DFT results

MACE-MPA-0 (machine-learned potential) gives monoclinic digallium triselenide in C2/m a cell volume V of 476.3 Å³ and a number of atoms in the cell of 20.
MACE-MPA-0 (machine-learned potential) predicts that BaTiS3 in Amm2 has a cell volume V (10 atoms) of 229.2 Å³.